Simulation summary

Crystal, Symmetry, Method, Vibrational entropy at 50 K [J/(mol K)], Vibrational entropy at 100 K [J/(mol K)], Vibrational entropy at 200 K [J/(mol K)], Vibrational entropy at 298 K [J/(mol K)], Vibrational entropy at 600 K [J/(mol K)], Vibrational entropy at 1000 K [J/(mol K)]
BiZnInS4, Imma, r²SCAN, 32.9, 87.5, 178.5, 240.8, 358.4, 446.6
NiV2O6, C2/m, r2SCAN+U, 8.1, 36.0, 102.6, 160.2, 289.8, 397.8
orthorhombic Ba₂MgP₂, "Ibam, no. 72", r2SCAN+rVV10, 27.5, 70.5, 137.0, 182.0, 266.5, 329.5
Zr2N2S, P63/mmc, r²SCAN, 3.5, 19.5, 59.5, 94.5, 170.0, 230.5